Calculated properties

HSE06 predicts that orthorhombic CsRbPdBr<sub>4</sub> (space group Pmmm) has a theoretical least direct gap of 2.72 eV, a theoretical band gap with spin-orbit coupling of 2.62 eV and a theoretical least direct gap with spin-orbit coupling of 2.62 eV. r²SCAN + spin-orbit coupling gives p-type transport in cubic calcium titanate (space group Pm-3m) a Seebeck coefficient at 900 K (doping 1e+18 per cm³) of 842 μV/K, a Seebeck coefficient at 900 K (doping 1e+19 per cm³) of 643 μV/K, a Seebeck coefficient at 900 K (doping 1e+20 per cm³) of 445 μV/K and a Seebeck coefficient at 900 K (doping 1e+21 per cm³) of 249 μV/K. r2SCAN gives tetragonal Sr<sub>2</sub>Ga<sub>5</sub>Ge<sub>3</sub> (space group P-4m2) a nearest neighbours (Ga–Ge) of 2.54 Å, a nearest neighbours (Ge–Ge) of 2.63 Å, a nearest neighbours (Ga–Ga) of 2.65 Å and a nearest neighbours (Sr–Ga) of 3.39 Å. r2SCAN predicts that La6AlGe2 (space group Immm) has a bulk modulus of 41 GPa. r2SCAN predicts that tetragonal CuZnRhF<sub>6</sub> (space group P4<sub>2</sub>nm) has a hole mass (in the ab plane) of 41 m_e and a hole mass (along c) of 40 m_e. r2SCAN gives the Ti<sub>5</sub>Si<sub>3</sub>/AlAs(001) interface an interface energy of 0.77 J/m². r²SCAN+rVV10 predicts that monoclinic C<sub>15</sub>H<sub>12</sub>Br<sub>2</sub>O (space group Cc) has a bulk modulus of 11 GPa. r2SCAN predicts that La2Pd4AuP3 (space group P-4m2) has an energy of formation of -0.94 eV per atom. PBEsol predicts that Hf3Ni7 (space group P-1) has a density of states within about 0.4 eV of the Fermi level of 0.670 states/eV per atom. r²SCAN+rVV10 with dielectric-dependent hybrid r²SCAN band edges predicts that the Ga<sub>2</sub>AsP(100) (P-4m2) [zincblende (110)]/Si(110) (Fd-3m) heterojunction (remark: not checked against measurements) has a valence offset (film less substrate) of -0.14 eV and a conduction offset (film less substrate) of 0.59 eV. r2SCAN predicts that trigonal Sc<sub>2</sub>NF<sub>2</sub> (space group P-3m1) has a shear modulus of 50 GPa and a Young's modulus of 119 GPa. r²SCAN+rVV10 shifted to the HSE06 gap gives monoclinic Ba<sub>3</sub>Al<sub>2</sub>Bi<sub>4</sub> (space group C2/c) a theoretical onset above band gap of 0.43 eV, an onset of direct absorption at 10 per μm of 1.61 eV, a direct absorption at 589 nm of 30 per μm and an efficiency of an ideal solar cell 0.5 μm thick by direct absorption of 21.0 %. r²SCAN+rVV10 gives CuF3 (space group C2/m) a volume of 11.8 Å³ per atom. r2SCAN gives Pd₄InGaAl₄ (space group C2/m, no. 12) (under 9 GPa pressure) a lattice constant a of 12.55 Å, a lattice constant b of 4.215 Å, a lattice constant c of 7.344 Å, a density of 7.564 g/cm³, a mean distance to the nearest neighbour of 2.470 Å and a shortest distance from Al to its first shell of neighbours of 2.439 Å. r2SCAN predicts that trigonal LiInGa<sub>2</sub>F<sub>8</sub> (space group P-3) has a volume of 14.7 Å³ per atom. r2SCAN gives tetragonal BaPd<sub>2</sub>InAl (space group P4/nmm) an electrons per atom (filled shells, Ba 5p) of 5.9, a band centre from the Fermi level (filled shells, Ba 5p) of -13.43 eV, an electrons per atom (filled shells, Pd 4d) of 9.4, a band centre from the Fermi level (filled shells, Pd 4d) of -3.16 eV, an electrons per atom (filled shells, In 5s) of 1.3 and a band centre from the Fermi level (filled shells, In 5s) of -5.35 eV. r2SCAN predicts that Zn2In2Ga (space group P4/mbm) has an interband ε2 (3 eV) of 4.7 and an interband ε2 (5 eV) of 1.1. r2SCAN gives a neutral H interstitial in SrRhO6At (space group P312) (27-atom cell) a largest shift of a host atom of 0.048 Å. r²SCAN + spin-orbit coupling predicts that p-type transport in monoclinic TaSbO<sub>5</sub> (space group C2/c) has a highest power factor over relaxation time (300 K) of 6.5 ×10¹⁰ W/(m K² s), a highest power factor over relaxation time (600 K) of 19 ×10¹⁰ W/(m K² s) and a highest power factor over relaxation time (900 K) of 32 ×10¹⁰ W/(m K² s). r²SCAN with HSE06 band edges gives interstitial H in Zn5TeSe4 (space group I-4m2) a transition level above valence band (+1/-1) of 1.25 eV and a transition level below conduction band (+1/-1) of 0.82 eV. r2SCAN predicts that tetragonal Ra<sub>2</sub>Mn<sub>2</sub>OSe<sub>2</sub>F<sub>2</sub> (space group I4/mmm) has an energy above hull of 1 meV/atom, a cohesive energy of 4.62 eV/atom, a density of 6.81 g/cm³ and a formation energy with spin-orbit coupling of -2.501 eV/atom. vdW-DF-cx gives tetragonal TaPd (space group P4/mmm) a density of states within about 0.4 eV of the Fermi level of 0.708 states/eV per atom. r²SCAN with HSE06 band edges predicts that the point defect C<sub>Al</sub> in hexagonal Al<sub>5</sub>C<sub>3</sub>N (space group P6<sub>3</sub>mc) (Wyckoff position 2b at (1/3, 2/3, 0.08), growth conditions that minimize the defect formation energy) (remark: further charges may be stable) has a formation energy with Fermi level at valence band top (charge +1) of 1.84 eV and a formation energy with Fermi level at valence band top (charge 0) of 3.44 eV. r²SCAN+U gives trigonal LaInMo<sub>2</sub>O<sub>8</sub> (space group P-3m1) an elastic constant (C11) of 54.0 GPa, an elastic constant (C12) of 31.2 GPa, an elastic constant (C13) of 18.8 GPa, an elastic constant (C33) of 36.2 GPa, an elastic constant (C44) of 7.1 GPa and an elastic constant (C14) of -2.7 GPa.